| Crystal | Symmetry | Theory | Average volume per atom [Å^3/atom] |
|---|---|---|---|
| LiScFe2P2 | Pmn21 | r2SCAN meta-GGA | 14.0 |